DFT results

Calculations on SnPtSm (No. 62) with DFT (r2SCAN) yield an EFG Vzz (Sn) of 10.1 ×10²¹ V/m² and a (Vxx − Vyy)/Vzz at the Sn site of 0.08.

With DFT (r2SCAN), we obtain for InScS₂ (No. 194) an EFG Vzz (Sc) of 0.159 ×10²¹ V/m², a (Vxx − Vyy)/Vzz at the Sc site of 0.00, an abs(CQ) for Sc of 0.846 MHz, a highest nuclear quadrupole resonance frequency of scandium of 0.181 MHz, an EFG Vzz (In) of -2.92 ×10²¹ V/m² and a (Vxx − Vyy)/Vzz at the In site of 0.00.

Calculations on C10H6N2O4Se2 (P21/c) with r2SCAN+rVV10 yield an EFG Vzz (N) of -7.84 ×10²¹ V/m², a (Vxx − Vyy)/Vzz at the N site of 0.12, an abs(CQ) for N of 3.88 MHz, a highest nuclear quadrupole resonance frequency of nitrogen of 3.02 MHz, an EFG Vzz (Se) of -52.9 ×10²¹ V/m² and a (Vxx − Vyy)/Vzz at the Se site of 0.59.

With DFT (r2SCAN), we obtain for UBi₆O₁₂ (No. 148) an EFG Vzz (Bi) of -30.1 ×10²¹ V/m², a (Vxx − Vyy)/Vzz at the Bi site of 0.57, an abs(CQ) for Bi of 307 MHz, a highest nuclear quadrupole resonance frequency of bismuth of 49.9 MHz, an EFG Vzz (U) of 1.63 ×10²¹ V/m² and a (Vxx − Vyy)/Vzz at the U site of 0.00.

Calculations on InPb₂CsBr₈ (No. 2) with r2SCAN+rVV10 yield an EFG Vzz (In) of 1.94 ×10²¹ V/m², a (Vxx − Vyy)/Vzz at the In site of 0.48, an abs(CQ) for In of 36.2 MHz and a highest nuclear quadrupole resonance frequency of indium of 5.93 MHz.

With r2SCAN+U, we obtain for ScVF7 (Cmcm) an EFG Vzz (Sc) of -2.53 ×10²¹ V/m², a (Vxx − Vyy)/Vzz at the Sc site of 0.36, an abs(CQ) for Sc of 13.5 MHz, a highest nuclear quadrupole resonance frequency of scandium of 2.84 MHz, an EFG Vzz (V) of 4.77 ×10²¹ V/m² and a (Vxx − Vyy)/Vzz at the V site of 0.01.

Calculations on Ga₂Rb₂Se₃ (No. 12) with r2SCAN+rVV10 yield an EFG Vzz (Ga) of -7.78 ×10²¹ V/m², a (Vxx − Vyy)/Vzz at the Ga site of 0.02, an abs(CQ) for Ga of 32.2 MHz and a highest nuclear quadrupole resonance frequency of gallium of 16.1 MHz.

With r2SCAN+rVV10, we obtain for CuAu-I ordered In₀.₅Ga₀.₅As an EFG Vzz (In) of -2.79 ×10²¹ V/m², a (Vxx − Vyy)/Vzz at the In site of 0.00, an abs(CQ) for In of 52.1 MHz, a highest nuclear quadrupole resonance frequency of indium of 8.69 MHz, an EFG Vzz (Ga) of 1.33 ×10²¹ V/m² and a (Vxx − Vyy)/Vzz at the Ga site of 0.00.

Calculations on Pu₂CrNaN₄ (No. 63) with DFT (r2SCAN) yield an EFG Vzz (Na) of 0.47 ×10²¹ V/m², a (Vxx − Vyy)/Vzz at the Na site of 0.07, an abs(CQ) for Na of 1.19 MHz, a highest nuclear quadrupole resonance frequency of sodium of 0.594 MHz, an EFG Vzz (Cr) of -7.95 ×10²¹ V/m² and a (Vxx − Vyy)/Vzz at the Cr site of 0.46.

Calculations on BiSnAu₄La₂ (No. 164) with DFT (r2SCAN) yield an EFG Vzz (La) of 1.43 ×10²¹ V/m², a (Vxx − Vyy)/Vzz at the La site of 0.00, an abs(CQ) for La of 7.14 MHz, a highest nuclear quadrupole resonance frequency of lanthanum of 1.53 MHz, an EFG Vzz (Sn) of -10.8 ×10²¹ V/m² and a (Vxx − Vyy)/Vzz at the Sn site of 0.00.

With DFT (r2SCAN), we obtain for K₃CsSb₂O₅ (No. 8) an EFG Vzz (Cs) of 13.4 ×10²¹ V/m², a (Vxx − Vyy)/Vzz at the Cs site of 0.25, an abs(CQ) for Cs of 1.11 MHz and a highest nuclear quadrupole resonance frequency of cesium of 0.236 MHz.

With r2SCAN+rVV10, we obtain for ZnIrBa₂ (No. 160) an EFG Vzz (Zn) of 9.51 ×10²¹ V/m², a (Vxx − Vyy)/Vzz at the Zn site of 0.00, an abs(CQ) for Zn of 28.1 MHz and a highest nuclear quadrupole resonance frequency of zinc of 8.42 MHz.